{"compound": "orthorhombic Sb₄Se₃S₃", "space_group": "#26", "method": "HSE06+SOC", "intrinsic S at T = 900 K (DOS scattering model) [μV K⁻¹]": -731}
{"compound": "rhombohedral CdGa₄Sb₄S", "space_group": "#160", "method": "r2SCAN+SOC", "remark": "The undoped crystal's own electrons and holes change the coefficient by 10 μV/K or more up to 10¹⁸ per cm³ at 600 K and up to 10¹⁹ at 900 K, and the second set's often at heavier doping and lower temperature too. Those values, of which some even have their sign reversed, hang on the gap, and on giving electrons and holes the same relaxation time. r2SCAN usually makes a gap too narrow. HSE06 gives these bands a gap of 0.55 eV", "intrinsic S at room temperature (DOS scattering model) [μV K⁻¹]": -369, "intrinsic S at T = 600 K (DOS scattering model) [μV K⁻¹]": -191, "intrinsic S at T = 900 K (DOS scattering model) [μV K⁻¹]": -134}
{"compound": "hexagonal HoAuGe", "space_group": "#186", "method": "r2SCAN+SOC", "remark": "The undoped crystal's own electrons and holes change the coefficient by 10 μV/K or more up to 10²⁰ per cm³ at 300 K, up to 10²⁰ at 600 K and up to 10²⁰ at 900 K, and the second set's often at heavier doping and lower temperature too. Those values, of which some even have their sign reversed, hang on the overlap, and on giving electrons and holes the same relaxation time. r2SCAN can close a real gap. In the DFT code and without spin-orbit coupling, HSE06 gives these bands no gap", "intrinsic S at room temperature (DOS scattering model) [μV K⁻¹]": 99, "intrinsic S at T = 600 K (DOS scattering model) [μV K⁻¹]": 55, "intrinsic S at T = 900 K (DOS scattering model) [μV K⁻¹]": 40}
{"compound": "trigonal Tl₂SnAs₂S₆", "space_group": "#147", "method": "r2SCAN+SOC", "remark": "The undoped crystal's own electrons and holes change the coefficient by 10 μV/K or more up to 10¹⁸ per cm³ at 900 K, and the second set's often at heavier doping and lower temperature too. Those values hang on the gap, and on giving electrons and holes the same relaxation time. r2SCAN usually makes a gap too narrow. HSE06 gives these bands a gap of 1.64 eV", "intrinsic S at T = 900 K (DOS scattering model) [μV K⁻¹]": -662}
{"compound": "2H delafossite silver cobalt oxide", "method": "r2SCAN+U+SOC", "intrinsic S at T = 900 K (DOS scattering model) [μV K⁻¹]": -923}
{"compound": "CdSbP", "space_group": "C2", "method": "r2SCAN+SOC", "remark": "The undoped crystal's own electrons and holes change the coefficient by 10 μV/K or more up to 10¹⁸ per cm³ at 600 K and up to 10¹⁹ at 900 K, and the second set's often at heavier doping and lower temperature too. Those values hang on the gap, and on giving electrons and holes the same relaxation time. r2SCAN usually makes a gap too narrow. HSE06 gives these bands a gap of 0.69 eV", "intrinsic S at room temperature (DOS scattering model) [μV K⁻¹]": -285, "intrinsic S at T = 600 K (DOS scattering model) [μV K⁻¹]": -256, "intrinsic S at T = 900 K (DOS scattering model) [μV K⁻¹]": -220}
{"compound": "monoclinic SnTeSe₄", "space_group": "#10", "method": "r2SCAN+SOC", "remark": "The undoped crystal's own electrons and holes change the coefficient by 10 μV/K or more up to 10²⁰ per cm³ at 300 K, up to 10²⁰ at 600 K and up to 10²¹ at 900 K, and the second set's often at heavier doping and lower temperature too. Those values hang on the overlap, and on giving electrons and holes the same relaxation time. r2SCAN can close a real gap. HSE06 gives these bands a gap of 0.22 eV", "intrinsic S at room temperature (DOS scattering model) [μV K⁻¹]": -81, "intrinsic S at T = 600 K (DOS scattering model) [μV K⁻¹]": -80, "intrinsic S at T = 900 K (DOS scattering model) [μV K⁻¹]": -74}
{"compound": "Pt9Cu3B5", "space_group": "P-62m", "method": "HSE06+SOC", "intrinsic S at room temperature (DOS scattering model) [μV K⁻¹]": -10, "intrinsic S at T = 600 K (DOS scattering model) [μV K⁻¹]": -19, "intrinsic S at T = 900 K (DOS scattering model) [μV K⁻¹]": -25}
{"compound": "rhombohedral Li₈Pb₃", "space_group": "#166", "method": "HSE06+SOC", "intrinsic S at T = 900 K (DOS scattering model) [μV K⁻¹]": -4}
{"compound": "Y3BiO3", "space_group": "C2/m", "method": "r2SCAN+SOC", "remark": "The undoped crystal's own electrons and holes change the coefficient by 10 μV/K or more up to 10¹⁹ per cm³ at 600 K and up to 10¹⁹ at 900 K, and the second set's often at heavier doping and lower temperature too. Those values hang on the gap, and on giving electrons and holes the same relaxation time. r2SCAN usually makes a gap too narrow. HSE06 gives these bands a gap of 0.70 eV", "intrinsic S at room temperature (DOS scattering model) [μV K⁻¹]": 811, "intrinsic S at T = 600 K (DOS scattering model) [μV K⁻¹]": 447, "intrinsic S at T = 900 K (DOS scattering model) [μV K⁻¹]": 329}
{"compound": "rock salt germanium monotelluride", "method": "HSE06+SOC", "intrinsic S at room temperature (DOS scattering model) [μV K⁻¹]": 342, "intrinsic S at T = 600 K (DOS scattering model) [μV K⁻¹]": 186, "intrinsic S at T = 900 K (DOS scattering model) [μV K⁻¹]": 120}
{"compound": "Sr3Mg2Cu2Sb4", "space_group": "P-3m1", "method": "HSE06+SOC", "intrinsic S at room temperature (DOS scattering model) [μV K⁻¹]": 953, "intrinsic S at T = 600 K (DOS scattering model) [μV K⁻¹]": 494, "intrinsic S at T = 900 K (DOS scattering model) [μV K⁻¹]": 336}
{"compound": "CdZnSe2", "space_group": "Pmn21", "method": "HSE06+SOC", "intrinsic S at T = 900 K (DOS scattering model) [μV K⁻¹]": -996}
{"compound": "rhombohedral CdIn₄P₄Se", "space_group": "#160", "method": "r2SCAN+SOC", "remark": "The undoped crystal's own electrons and holes change the coefficient by 10 μV/K or more up to 10¹⁸ per cm³ at 900 K, and the second set's often at heavier doping and lower temperature too. Those values hang on the gap, and on giving electrons and holes the same relaxation time. r2SCAN usually makes a gap too narrow. HSE06 gives these bands a gap of 1.24 eV", "intrinsic S at T = 600 K (DOS scattering model) [μV K⁻¹]": -730, "intrinsic S at T = 900 K (DOS scattering model) [μV K⁻¹]": -478}
{"compound": "tetragonal Y₂CdGe₂", "space_group": "#127", "method": "HSE06+SOC", "intrinsic S at room temperature (DOS scattering model) [μV K⁻¹]": -1, "intrinsic S at T = 600 K (DOS scattering model) [μV K⁻¹]": 0, "intrinsic S at T = 900 K (DOS scattering model) [μV K⁻¹]": 2}
{"compound": "cubic In₄AsP₃", "space_group": "#215", "method": "HSE06+SOC", "intrinsic S at T = 600 K (DOS scattering model) [μV K⁻¹]": -901, "intrinsic S at T = 900 K (DOS scattering model) [μV K⁻¹]": -590}
{"compound": "orthorhombic silver metasilicate", "space_group": "#19", "method": "r2SCAN+SOC", "remark": "The undoped crystal's own electrons and holes change the coefficient by 10 μV/K or more up to 10¹⁹ per cm³ at 900 K, and the second set's often at heavier doping and lower temperature too. Those values, of which some even have their sign reversed, hang on the gap, and on giving electrons and holes the same relaxation time. r2SCAN usually makes a gap too narrow. HSE06 gives these bands a gap of 2.00 eV", "intrinsic S at T = 600 K (DOS scattering model) [μV K⁻¹]": -842, "intrinsic S at T = 900 K (DOS scattering model) [μV K⁻¹]": -565}
{"compound": "trigonal Rb₂PdC₂", "space_group": "#164", "method": "r2SCAN+SOC", "intrinsic S at T = 900 K (DOS scattering model) [μV K⁻¹]": -695}
{"compound": "Sr3Al2Ge4", "space_group": "C2/m", "method": "HSE06+SOC", "intrinsic S at room temperature (DOS scattering model) [μV K⁻¹]": 13, "intrinsic S at T = 600 K (DOS scattering model) [μV K⁻¹]": -11, "intrinsic S at T = 900 K (DOS scattering model) [μV K⁻¹]": -22}
{"compound": "hexagonal LiNdGe", "space_group": "#189", "method": "HSE06", "intrinsic S at T = 600 K (DOS scattering model) [μV K⁻¹]": -47, "intrinsic S at T = 900 K (DOS scattering model) [μV K⁻¹]": -39}
{"compound": "monoclinic La₂ZnPdO₆", "space_group": "#14", "method": "r2SCAN+SOC", "intrinsic S at T = 900 K (DOS scattering model) [μV K⁻¹]": -833}
{"compound": "orthorhombic AgNbS₃", "space_group": "#63", "method": "HSE06+SOC", "intrinsic S at room temperature (DOS scattering model) [μV K⁻¹]": 56, "intrinsic S at T = 600 K (DOS scattering model) [μV K⁻¹]": 55, "intrinsic S at T = 900 K (DOS scattering model) [μV K⁻¹]": 58}
{"compound": "monoclinic BaSrPdO₃", "space_group": "#12", "method": "r2SCAN+SOC", "remark": "The undoped crystal's own electrons and holes change the coefficient by 10 μV/K or more up to 10¹⁹ per cm³ at 600 K and up to 10²⁰ at 900 K, and the second set's often at heavier doping and lower temperature too. Those values, of which some even have their sign reversed, hang on the gap, and on giving electrons and holes the same relaxation time. r2SCAN usually makes a gap too narrow. HSE06 gives these bands a gap of 2.01 eV", "intrinsic S at room temperature (DOS scattering model) [μV K⁻¹]": -879, "intrinsic S at T = 600 K (DOS scattering model) [μV K⁻¹]": -504, "intrinsic S at T = 900 K (DOS scattering model) [μV K⁻¹]": -373}
{"compound": "monoclinic Al₃AsTe₃", "space_group": "#8", "method": "r2SCAN+SOC", "remark": "The undoped crystal's own electrons and holes change the coefficient by 10 μV/K or more up to 10¹⁹ per cm³ at 900 K, and the second set's often at heavier doping and lower temperature too. Those values hang on the gap, and on giving electrons and holes the same relaxation time. r2SCAN usually makes a gap too narrow. HSE06 gives these bands a gap of 1.13 eV", "intrinsic S at T = 600 K (DOS scattering model) [μV K⁻¹]": -514, "intrinsic S at T = 900 K (DOS scattering model) [μV K⁻¹]": -320}